crystal	space group	theory	result
Cd₄SSe₂Te	#25	DFT (PBEsol)	cell volume (8 atoms) 229.9 Å³
Sr2Pb2ErCu3O8	P4/mmm	r2SCAN+U	cell volume (Z = 1) 227.5 Å³
Hg₂Be₃S₃Te₂	#160	HSE06 hybrid DFT	cell volume (hexagonal axes, 30 atoms) 654.2 Å³; volume per atom 21.81 Å³
InGaS2	P63mc	rVV10	cell volume 198.8 Å³; number of atoms in the cell 8; volume per atom 24.85 Å³
MoRuBe₂	#225	DFT (PBE)	cell volume (Z = 4) 181.9 Å³; volume per atom 11.37 Å³
Ta₂MoN₅	#5	r2SCAN meta-GGA	cell volume 390.7 Å³; number of formula units Z 4
NaZr3TiN5	C2/m	r2SCAN meta-GGA	cell volume 461.6 Å³; number of formula units Z 4
Hf₂GaGe₃	#166	DFT (PBEsol)	cell volume (hexagonal axes, Z = 3) 315.9 Å³; volume per atom 17.55 Å³
A15 Mo₃Ir	-	r2SCAN meta-GGA	cell volume 122.6 Å³; number of formula units Z 2
PbCdOCl₂	#14	DFT (PBEsol)	cell volume 446.4 Å³; number of formula units Z 4
RaRh	P63/mmc	r2SCAN meta-GGA	cell volume (4 atoms) 128.6 Å³
Ti₄W₅	#164	r2SCAN+SOC	cell volume (9 atoms) 144.0 Å³
KHS	P21/m	DFT (PBEsol)	cell volume (6 atoms) 134.1 Å³
SrCuIn₂Sn	#107	SevenNet-0 (machine-learned potential)	cell volume (Z = 2) 258.7 Å³
BaBeSb₂	#129	r2SCAN+rVV10	cell volume (8 atoms) 223.9 Å³; volume per atom 27.99 Å³
Y₂RuPt	#123	r2SCAN meta-GGA	cell volume (4 atoms) 81.04 Å³; volume per atom 20.26 Å³
KNiInF6	P-31c	r2SCAN+U	cell volume 292.1 Å³; number of formula units Z 2
LaSbTe	#11	optB86b-vdW	cell volume (6 atoms) 185.3 Å³
Sr₂CdN₂	#139	r2SCAN meta-GGA	cell volume 203.2 Å³; number of formula units Z 2
K₂MgZnF₆	#225	PET-OMAD-S (machine-learned potential)	cell volume 520.9 Å³; number of formula units Z 4; volume per atom 13.02 Å³
Ta₂W₂Ru	#12	r2SCAN+SOC	cell volume (Z = 2) 161.8 Å³
KIrS₂	#166	DFT-LDA	cell volume (hexagonal axes) 277.6 Å³; number of formula units Z 3
Rb2MgNiBr6	P4/mmm	r2SCAN+rVV10	cell volume (Z = 2) 561.8 Å³; volume per atom 28.09 Å³
LaYAl₂In₂	#164	PET-OMAD-S (machine-learned potential)	cell volume 144.2 Å³; number of atoms in the cell 6